According to PBEsol, B₆P (space group No. 166) has a lowest optical phonon at the zone centre (negative if imaginary) of 324.1 cm⁻¹, a mean lattice thermal conductivity at 300 K of 193.3 W/(m K), a lattice thermal conductivity across the c axis at 300 K of 202.6 W/(m K), a lattice thermal conductivity along the c axis at 300 K of 174.7 W/(m K) and a mean lattice thermal conductivity at 300 K with a single isotope of each element of 216.8 W/(m K). When it is measured, the thermal conductivity is 0.38 W/(cm K), or 38 W/(m K) (polycrystal, 298 K, impure oligocrystalline sample), the thermal conductivity is 38 W/(m K) (boron carbide type, polycrystal, 300 K) and the thermal conductivity is 0.38 W/(cm K) (rhombohedral).

At the PET-MAD-S 1.6 (machine-learned potential) level, rock-salt PbSe (space group Fm-3m) (-0.8% biaxial strain in the (001) plane) shows a lowest optical phonon at the zone centre (negative if imaginary) of 47.91 cm⁻¹.

At the EAM (force field) level, hcp Ru (space group No. 194) (at p = 1.5 GPa) shows a lowest optical phonon at the zone centre (negative if imaginary) of 155.7 cm⁻¹.

At the PBEsol level, GaAl₃N₂As₂ (space group No. 115) shows a lowest optical phonon at the zone centre (negative if imaginary) of 69.90 cm⁻¹, a mean lattice thermal conductivity at 300 K of 16.58 W/(m K), a lattice thermal conductivity across the c axis at 300 K of 20.49 W/(m K), a lattice thermal conductivity along the c axis at 300 K of 8.757 W/(m K) and a mean lattice thermal conductivity at 300 K with a single isotope of each element of 16.64 W/(m K).

According to PBEsol, B1 ScSb (+1% (110) biaxial strain) has a lowest optical phonon at the zone centre (negative if imaginary) of 208.6 cm⁻¹, an electron-phonon coupling constant λ of 0.118 and an electrons' mean free path at 300 K of 24.96 nm.

According to RPBE, fluorite-type AuIn₂ has a lowest optical phonon at the zone centre (negative if imaginary) of 98.35 cm⁻¹.

According to PBEsol, β-Sn (space group I41/amd) (+1.6% biaxial strain in the (001) plane) has a lowest optical phonon at the zone centre (negative if imaginary) of 40.01 cm⁻¹, a resistivity from phonons at 300 K (in the basal plane) of 9.024 μΩ cm, a resistivity from phonons at 300 K (along c) of 12.94 μΩ cm, an electron-phonon coupling constant λ of 0.775 and an electrons' mean free path at 300 K of 8.778 nm. Experiment gives unstrained Sn (I41/amd) an electron–phonon coupling constant of 0.72 (tunnelling). Experiment gives unstrained Sn (tetragonal, I41/amd) a resistivity of 13.13 μΩ cm (single crystal, along c, 273 K). Experiment gives unstrained Sn (β, I41/amd) a resistivity of 9.9 μΩ cm (single crystal, in the basal plane, 298 K).

At the r²SCAN level, TaWTiRu (space group F-43m) shows a lowest optical phonon at the zone centre (negative if imaginary) of 158.9 cm⁻¹, an electron-phonon coupling constant λ of 0.262 and an electrons' mean free path at 300 K of 12.97 nm.

At the r²SCAN level, HfZr₃N₄ (space group No. 139) shows a lowest optical phonon at the zone centre (negative if imaginary) of 122.8 cm⁻¹.

At the PBEsol level, TiAgAl (space group No. 107) shows a lowest optical phonon at the zone centre (negative if imaginary) of 133.7 cm⁻¹, a resistivity from phonons at 300 K (in the basal plane) of 13.76 μΩ cm, a resistivity from phonons at 300 K (along c) of 17.24 μΩ cm, an electron-phonon coupling constant λ of 0.172 and an electrons' mean free path at 300 K of 11.36 nm.

According to PBEsol, YScN₂ (space group No. 12) has a lowest optical phonon at the zone centre (negative if imaginary) of 103.6 cm⁻¹.

At the PET-OMAD-S (machine-learned potential) level, rutile-type OsO₂ (+3% (001) biaxial strain, out-of-plane dimension fixed) shows a lowest optical phonon at the zone centre (negative if imaginary) of 145.6 cm⁻¹.

According to PBEsol, spinel ZnGa₂O₄ (space group No. 227) has a lowest optical phonon at the zone centre (negative if imaginary) of 127.0 cm⁻¹, a mean lattice thermal conductivity at 300 K of 22.22 W/(m K) and a mean lattice thermal conductivity at 300 K with a single isotope of each element of 22.56 W/(m K). When it is measured, the thermal conductivity is 22.1 W/(m K) (spinel, single crystal, 298 K).

According to r²SCAN, fluorite-type PtAl₂ (at p = 1.5 GPa) has a lowest optical phonon at the zone centre (negative if imaginary) of 243.2 cm⁻¹, an electron-phonon coupling constant λ of 0.429 and an electrons' mean free path at 300 K of 13.37 nm.

At the vdW-DF-cx level, HfNiGe (space group No. 216) shows a lowest optical phonon at the zone centre (negative if imaginary) of 189.0 cm⁻¹.

According to MACE-MPA-0 (machine-learned potential), HfTaSiGe (space group No. 6) has a lowest optical phonon at the zone centre (negative if imaginary) of 76.01 cm⁻¹.

According to PBEsol, vacancy-ordered double perovskite Cs₂SnCl₆ (space group No. 225) (at p = 4.5 GPa) has a lowest optical phonon at the zone centre (negative if imaginary) of 66.20 cm⁻¹, a mean lattice thermal conductivity at 300 K of 1.350 W/(m K) and a mean lattice thermal conductivity at 300 K with a single isotope of each element of 1.361 W/(m K).

At the PET-OMat-S (machine-learned potential) level, BaCoHfO₄ (space group No. 107) shows a lowest optical phonon at the zone centre (negative if imaginary) of -68.96 cm⁻¹.

According to rev-vdW-DF2, tetragonal BiOBr (uniaxially strained by -0.75% along [100]) has a lowest optical phonon at the zone centre (negative if imaginary) of 65.01 cm⁻¹.

At the EAM (force field) level, PtCu2Al (space group Fm-3m) shows a lowest optical phonon at the zone centre (negative if imaginary) of 159.1 cm⁻¹.

At the r²SCAN level, IrCu (space group No. 187) shows a lowest optical phonon at the zone centre (negative if imaginary) of 103.3 cm⁻¹, a resistivity from phonons at 300 K (in the basal plane) of 19.25 μΩ cm, a resistivity from phonons at 300 K (along c) of 37.54 μΩ cm, an electron-phonon coupling constant λ of 0.550 and an electrons' mean free path at 300 K of 3.326 nm.

According to PBEsol, Ta₂VN₃ (space group No. 174) has a lowest optical phonon at the zone centre (negative if imaginary) of 151.4 cm⁻¹, a resistivity from phonons at 300 K (in the basal plane) of 17.00 μΩ cm, a resistivity from phonons at 300 K (along c) of 20.11 μΩ cm, an electron-phonon coupling constant λ of 0.138 and an electrons' mean free path at 300 K of 18.61 nm.

According to r²SCAN, Hf3ZrN4 (space group P-6m2) has a lowest optical phonon at the zone centre (negative if imaginary) of 91.76 cm⁻¹.

According to PBEsol, WGeC2 (space group P-4m2) has a lowest optical phonon at the zone centre (negative if imaginary) of 134.6 cm⁻¹.

According to PBE, AlLi (space group No. 187) has a lowest optical phonon at the zone centre (negative if imaginary) of 205.0 cm⁻¹.

At the PET-OMat-S (machine-learned potential) level, Ga₄Al₃N₇ (space group No. 160) shows a lowest optical phonon at the zone centre (negative if imaginary) of 71.23 cm⁻¹.

According to PBEsol, hexagonal TiB₂ (under uniaxial strain of +2.4% in the [11̄00] direction, other dimensions fixed) has a lowest optical phonon at the zone centre (negative if imaginary) of 497.8 cm⁻¹, an electron-phonon coupling constant λ of 0.109 and an electrons' mean free path at 300 K of 40.59 nm.

According to PBEsol, hexagonal InGaO3 (space group P63/mmc) (at 9 GPa) has a lowest optical phonon at the zone centre (negative if imaginary) of 84.12 cm⁻¹.

According to PET-MAD-S 1.6 (machine-learned potential), rock-salt HfC (space group Fm-3m) (+1.5% shear strain between [001] and [110]) has a lowest optical phonon at the zone centre (negative if imaginary) of 408.9 cm⁻¹.

According to PBEsol, Cu₂O (space group No. 224) has a lowest optical phonon at the zone centre (negative if imaginary) of 64.70 cm⁻¹ and a birefringence (extraordinary less ordinary index) of 0.000.

At the PBEsol level, CdBeSeTe (space group P3m1) shows a lowest optical phonon at the zone centre (negative if imaginary) of 45.10 cm⁻¹.

According to Stillinger-Weber (force field), wurtzite ZnS (space group No. 186) (uniaxially strained by -1% along [0001]) has a lowest optical phonon at the zone centre (negative if imaginary) of 89.93 cm⁻¹.